Simulation summary

1. orthorhombic Sc5Se3 (Pnma, No. 62): r²SCAN+rVV10 compression modulus 83 GPa
2. BaPt4Mg (F-43m): hybrid DFT (HSE06) compression modulus 134 GPa
3. orthorhombic AgCaGe (Pnma, No. 62): DFT (r2SCAN) compression modulus 63 GPa
4. La3Ge5 (Fdd2): DFT (r2SCAN) compression modulus 69 GPa
5. NbNi9Sn2 (P4/mmm): DFT (r2SCAN) compression modulus 198 GPa
6. tetragonal Mn5B2Ga (I4/mcm, No. 140): SevenNet-0 (machine-learned potential) compression modulus 173 GPa
7. cubic Fe17Mn12 (I-43m, No. 217): DFT (r2SCAN) compression modulus 115 GPa
8. Ni2Te3O8 (C2/c): r²SCAN+U compression modulus 57 GPa